Calculated properties

TiTaMnNi in F-43m, no. 216, (001) in-plane biaxial strain of +1% by PBEsol -> min. optical phonon freq. at Γ (imag. as negative) 169.1 1/cm
Rb6H4IBr in C2/m, no. 12 by HSE06 -> min. optical phonon freq. at Γ (imag. as negative) 32.74 1/cm
Ca3Sc2O6 in I4/mmm by r2SCAN -> min. optical phonon freq. at Γ (imag. as negative) -103.5 1/cm, average electronic part of the relative permittivity 3.784, long-wavelength refractive index n_∞ averaged over polarisation directions 1.945, refractive index difference n_e − n_o -0.005
ordered Cd0.25Hg0.75Te in I-42m, no. 121 by LDA -> min. optical phonon freq. at Γ (imag. as negative) 21.37 1/cm
TaCoNiCu in Pmmm by HSE12 (remark: doubtful: a missing or small moment may come from starting with too little spin, or none) -> min. optical phonon freq. at Γ (imag. as negative) 124.5 1/cm
ordered Sn0.125Si0.375Ge0.5 in P3m1, no. 156 by PBEsol (remark: metallic, and in good metals electrons carry most of the heat; the lattice part leaves out scattering by electrons, so may be too high) -> min. optical phonon freq. at Γ (imag. as negative) 44.03 1/cm, average lattice thermal conductivity at 300 K 23.23 W m-1 K-1, basal-plane (⊥ c) lattice thermal conductivity at T = 300 K 28.56 W m-1 K-1, lattice thermal conductivity κ_L along c at 300 K 12.55 W m-1 K-1, directionally averaged lattice thermal conductivity at 300 K without isotope scattering 25.81 W m-1 K-1
ScAg2Si2 in I4/mmm, no. 139 by HSE06 -> min. optical phonon freq. at Γ (imag. as negative) 78.80 1/cm
silicon phosphide (SiP) in C2/m, no. 12 by rVV10 -> min. optical phonon freq. at Γ (imag. as negative) 94.99 1/cm
CaPdAl6 in P4/mmm by MACE-MPA-0 (machine-learned potential) -> min. optical phonon freq. at Γ (imag. as negative) 94.29 1/cm
Ti3TaSn2 in P-3m1 by PBEsol -> min. optical phonon freq. at Γ (imag. as negative) 96.89 1/cm, phonon-limited basal-plane resistivity at 300 K 88.99 μΩ cm, c-axis electron-phonon resistivity at 300 K 50.22 μΩ cm, electron-phonon coupling parameter 0.382, average distance an electron travels between collisions at 300 K 3.065 nm
HfTaS3Se in P3m1 by rVV10 -> min. optical phonon freq. at Γ (imag. as negative) 24.36 1/cm
PtTe in R-3m, no. 166, +2.4% uniaxial strain parallel to [1-100] by rVV10 -> min. optical phonon freq. at Γ (imag. as negative) 78.47 1/cm
Mg2Hg4Se5Te in P3m1, no. 156, in the Mg2Cd4Se5Te lattice by PBEsol -> min. optical phonon freq. at Γ (imag. as negative) 14.52 1/cm
TiPdAu in I4mm, no. 107, ε_biax = -1.5% in the (110) plane, all other strains zero by PET-OMAD-S (machine-learned potential) -> min. optical phonon freq. at Γ (imag. as negative) 141.3 1/cm
iridium(IV) sulfide (IrS2) in P42/mnm, no. 136 by PET-MAD-S 1.6 (machine-learned potential) -> min. optical phonon freq. at Γ (imag. as negative) -120.3 1/cm
Ta2Se3 in P21/m, no. 11, ε_biax = -3% in the (010) plane, all other strains zero by r2SCAN -> min. optical phonon freq. at Γ (imag. as negative) 79.05 1/cm
MgAl2Se4 in I-42m, no. 121 by PBEsol -> min. optical phonon freq. at Γ (imag. as negative) 85.43 1/cm, average electronic part of the relative permittivity 5.753, long-wavelength refractive index n_∞ averaged over polarisation directions 2.399, refractive index difference n_e − n_o -0.088
AgCu3O2 in P2, no. 3 by r2SCAN -> min. optical phonon freq. at Γ (imag. as negative) 28.85 1/cm
antiperovskite Sr3SnO in Pm-3m, no. 221, -1.6% uniaxial strain parallel to [001] by r2SCAN -> min. optical phonon freq. at Γ (imag. as negative) 82.98 1/cm
ilmenite-type sodium niobium oxide by PBEsol -> min. optical phonon freq. at Γ (imag. as negative) 158.6 1/cm, average electronic part of the relative permittivity 4.005, long-wavelength refractive index n_∞ averaged over polarisation directions 2.001, refractive index difference n_e − n_o -0.419
ordered MgCuAs0.75P0.25 in I4mm, no. 107 by PET-OMAD-S (machine-learned potential) -> min. optical phonon freq. at Γ (imag. as negative) 74.58 1/cm
LiCu3TiS4 in P-43m, no. 215 by rev-vdW-DF2 -> min. optical phonon freq. at Γ (imag. as negative) 101.2 1/cm
PtAl in Pmmn by HSE12s -> min. optical phonon freq. at Γ (imag. as negative) 38.60 1/cm
MoAl3 in P63/mmc, no. 194 by HSE06 -> min. optical phonon freq. at Γ (imag. as negative) -219.1 1/cm